First-principles data

Calculations on WNbAlC in P-6m2 with LDA yield a cell volume V (Z = 2) of 108.3 Å³.
With r²SCAN, we obtain for Ba$_2$Sb$_2$O$_7$ in Imma a volume of the conventional unit cell (44 atoms) of 652.3 Å³.
With GGA-PBE, we obtain for LaLuHg2 in P4/mmm a unit cell volume (Z = 1) of 108.0 Å³ and a volume per atom of 27.01 Å³.
With GGA-PBEsol, we obtain for Co$_6$Al$_3$Ga$_5$ in Pm a unit cell volume of 176.7 Å³ and a number of atoms in the cell of 14.
With r2SCAN+U, we obtain for KV$_3$O$_6$ in P1 a volume of the unit cell of 143.4 Å³ and a number of atoms in the cell of 10.
With PET-OMAD-S (machine-learned potential), we obtain for HfNbN2 in Pmmn a conventional cell volume (Z = 2) of 87.07 Å³.
Calculations on CSi2 in P3m1 with PET-OMat-S (machine-learned potential) yield a cell volume of 150.2 Å³ and a number of atoms in the cell of 12.
Calculations on TiW$_2$O$_6$ in P4$_2$/mnm with r2SCAN+U yield a cell volume of 202.7 Å³ and a number of atoms in the cell of 18.
Calculations on NiAl$_3$O$_5$ in Pmmm with r2SCAN+U yield a unit-cell volume of 98.37 Å³ and a number of atoms in the cell of 9.
With r²SCAN, we obtain for Hf2CuSi3 in Imma a unit cell volume (Z = 8) of 751.7 Å³.
Calculations on RbY$_2$TlSe$_4$ in P-6m2 with r²SCAN yield a conventional cell volume of 239.2 Å³ and a number of formula units Z of 1.
With HSE, we obtain for LiSrCuF6 in P312 a cell volume of 119.5 Å³, a number of formula units Z of 1 and a volume per atom of 13.27 Å³.
With r²SCAN, we obtain for Pd$_5$AuIn$_3$ in P6$_3$/mcm a volume of the unit cell of 305.8 Å³, a number of atoms in the cell of 18 and a volume per atom of 16.99 Å³.
Calculations on Ba2Ni3PtP8 in P-4m2 with SevenNet-l3i5 (machine-learned potential) yield a cell volume V of 256.3 Å³ and a number of atoms in the cell of 14.
With r²SCAN, we obtain for SnTiO$_2$Se in Pmm2 (remark: doubtful: it relaxed to a cell whose proportions differ from the given one's by over 8%) a unit cell volume (5 atoms) of 92.15 Å³ and a volume per atom of 18.43 Å³.
With r2SCAN+U+rVV10, we obtain for Cs$_2$CdVBr$_6$ in Fm-3m a unit cell volume of 1264 Å³ and a number of formula units Z of 4.
With GGA-PBEsol, we obtain for Si$_4$GeC$_2$Sn in Pm a conventional cell volume (8 atoms) of 130.2 Å³.
Calculations on Sc$_3$Y$_2$GaN$_6$ in P-6m2 with PET-MAD-S 1.6+D3(BJ) (machine-learned potential) yield a volume of the conventional unit cell of 170.9 Å³ and a number of formula units Z of 1.
Calculations on AgInI$_4$ in P-3m1 with PBE+D3(BJ) yield a unit cell volume of 399.8 Å³ and a number of atoms in the cell of 12.
Calculations on B1 aluminum nitride with GGA-PBE yield a cell volume V of 67.17 Å³ and a number of atoms in the cell of 8.
Calculations on CsCl-type rhodium aluminide with LAK yield a unit cell volume of 27.19 Å³ and a number of atoms in the cell of 2.
With r²SCAN, we obtain for PtRuO$_4$ in P2$_1$/c a cell volume V (Z = 2) of 128.4 Å³.
Calculations on rutile titanium dioxide in P4$_2$/mnm with GGA-PBE yield a unit cell volume of 63.90 Å³ and a number of atoms in the cell of 6.
Calculations on Ti3Nb3Ir2 in Pmm2 with r2SCAN-L yield a volume of the unit cell of 131.3 Å³ and a number of atoms in the cell of 8.
Calculations on Sc$_2$Fe$_5$C$_4$ in Fmmm with r²SCAN yield a unit cell volume (Z = 4) of 449.7 Å³.
With GGA-PBEsol, we obtain for USbTe in I4/mmm a volume of the unit cell (12 atoms) of 317.8 Å³.
With HSE06+D3, we obtain for C15 ScIr2 in Fd-3m a cell volume V (Z = 8) of 381.8 Å³.
With r²SCAN, we obtain for MgZrN2 in I41/amd a volume of the unit cell of 182.6 Å³ and a number of formula units Z of 4.
With r²SCAN, we obtain for Sr$_3$Rh$_4$Zn$_2$ in C2/m a cell volume V (18 atoms) of 399.9 Å³ and a volume per atom of 22.22 Å³.
Calculations on BaI2 in Fm-3m with PET-MAD-S 1.6 (machine-learned potential) yield a unit cell volume (Z = 4) of 571.1 Å³.
Calculations on Pd$_5$Mg in P-62m with r²SCAN yield a unit cell volume of 90.75 Å³, a number of formula units Z of 1 and a volume per atom of 15.13 Å³.
Calculations on PbSi$_5$C$_6$ in P3m1 with PET-OMat-S (machine-learned potential) yield a conventional cell volume of 140.2 Å³ and a number of atoms in the cell of 12.